First-principles data

Formula & Symmetry & Theory & Result \\
\hline
YAgIn3 & I4mm & DFT-r2SCAN & 4d-projected local density of states at the Fermi level per eV per yttrium atom 0.49; 4d-projected local density of states at the Fermi level per eV per silver atom 0.027; 5s-projected local density of states at the Fermi level per eV per indium atom 0.018; 5p-projected local density of states at the Fermi level per eV per indium atom 0.13 \\
BaRuRhAs2 & I-4m2 & DFT-r2SCAN & 5d-projected local density of states at the Fermi level per eV per barium atom 0.54; 4d-projected local density of states at the Fermi level per eV per ruthenium atom 0.51; 4d-projected local density of states at the Fermi level per eV per rhodium atom 0.30; 4s-projected local density of states at the Fermi level per eV per arsenic atom 0.022; 4p-projected local density of states at the Fermi level per eV per arsenic atom 0.23 \\